DFT results

Ca2CmSbO6 (space group Pc) / DFT-r2SCAN / electron density-of-states effective mass: 0.42 m₀ / conduction band effective density of states Nc at 300 K: 6.7e+18 cm^-3 / CB1–CB2 separation within the CBM spin channel: 0.34 eV / opposite-spin CB edge relative to the overall CB minimum: 0.07 eV / mh*: 11 m₀ / DOS effective mass m*_DOS (holes): 5.7 m₀
cubic Ga4Sb3As(111) surface (space group P-43m, cubic) / r2SCAN+rVV10 (remark: may be polar) / specific surface energy: 0.90 J/m2
Y2Mg4C3Se (space group P21/c) / r2SCAN+rVV10 / formation energy: -0.52 eV/atom
cubic Ag3Mg4F12 (space group Im-3, cubic) / DFT-r2SCAN / average phonon frequency of the Ag atoms: 103 cm-1 / average phonon frequency of the Mg atoms: 336 cm-1 / average phonon frequency of the F atoms: 270 cm-1
wurtzite GaN (space group P63mc), C on Ga's site next to Sn on Ga's site / DFT-r2SCAN / metastable (2+/1+) CTL above the VBM: 1.64 eV / metastable (1+/0) CTL above the VBM: 1.52 eV
tetragonal MnNi8 (space group I4/mmm, tetragonal) / DFT-r2SCAN / average interband contribution to Im(ε) in the 800–2500 nm range: 34
Ca3Rh(CN)3 (space group P63/m), electrons / r2SCAN with spin–orbit coupling (remark: The undoped crystal's own electrons and holes change the coefficient by 10 μV/K or more up to 10¹⁹ per cm³ at 900 K, and the second set's often at heavier doping and lower temperature too. Those values hang on the gap, and on giving electrons and holes the same relaxation time. r2SCAN usually makes a gap too narrow. HSE06 gives these bands a gap of 1.29 eV) / S at carrier concentration 1e+18 cm⁻³ and T = 300 K: -471 μV K⁻¹ / S at carrier concentration 1e+19 cm⁻³ and T = 300 K: -276 μV K⁻¹ / S at carrier concentration 1e+20 cm⁻³ and T = 300 K: -108 μV K⁻¹ / S at carrier concentration 1e+21 cm⁻³ and T = 300 K: -26 μV K⁻¹
tetragonal Li2O (space group P42/mnm, tetragonal) / DFT-r2SCAN / vibrational frequency with the highest IR intensity: 567 cm-1 / integrated intensity of the strongest infrared absorption band: 447 km/mol / total integrated IR intensity: 1350 km/mol / maximum polar LO phonon wavenumber: 780 cm-1
triclinic C22H18CoN2O10 (space group P-1, triclinic) / r2SCAN+rVV10 / elastic constant C45: 2.0 GPa / elastic constant C46: 9.6 GPa / elastic constant C56: 1.1 GPa
orthorhombic Y6RuZn5 (space group Cmmm, orthorhombic) / DFT-r2SCAN / shear modulus: 38.0 GPa / elastic modulus (E): 96.9 GPa / Poisson's ratio (μ): 0.28 / ρ: 6.04 g cm⁻³ / modulus of hydrostatic compression: 71.9 GPa / universal anisotropy index A^U: 0.34
monoclinic Tl2YScTe4 (space group P2/m, monoclinic) / r2SCAN+rVV10 / energy spacing of the two uppermost valence bands: 0.93 eV
orthorhombic CuAuSi3 (space group Pmma, orthorhombic), non-spin-polarized / DFT-r2SCAN / mean atomic volume: 18.1 Å³ per atom
orthorhombic SrErCuS3 (space group Cmcm, orthorhombic), electrons / r2SCAN with spin–orbit coupling / S at carrier concentration 1e+18 cm⁻³ and T = 300 K: -443 μV K⁻¹ / S at carrier concentration 1e+19 cm⁻³ and T = 300 K: -250 μV K⁻¹ / S at carrier concentration 1e+20 cm⁻³ and T = 300 K: -91 μV K⁻¹ / S at carrier concentration 1e+21 cm⁻³ and T = 300 K: -22 μV K⁻¹
trigonal SrLaAu2P2 (space group P-3m1, trigonal), [11-20] axis strained uniaxially by -1.2% / PET-OMAD-S (machine-learned potential) / strain energy: 1.224 meV atom⁻¹ / σ_uniaxial (tensile > 0): -1.462 GPa
diamond cubic Si, Ga_Si-S_Si associate / DFT-r2SCAN / energy of the lowest-lying structure found with net charge +1 and pair distance 3.85 Å, referenced to the closest pair: 0.81 eV / energy of the lowest-lying structure found with net charge +1 and pair distance 4.52 Å, referenced to the closest pair: 0.94 eV / energy of the lowest-lying structure found with net charge +1 and pair distance 5.45 Å, referenced to the closest pair: 1.00 eV
Zr2Ru3Si4 (space group C2/c) / DFT-r2SCAN / N(EF): 0.31 per eV per atom